Formula & Symmetry & expt. & Method & Result \\
\hline
MgBr$_2$ & P$\bar{3}$1m, trigonal & MgBr2 (hexagonal, P-3m1): formation enthalpy -524.3 kJ/mol (298 K) & r2SCAN meta-GGA & formation energy per atom -1.65 eV per atom \\
Sr$_2$IrCuN & P4/mmm, tetragonal & - & r2SCAN meta-GGA & B$_0$ 75 GPa \\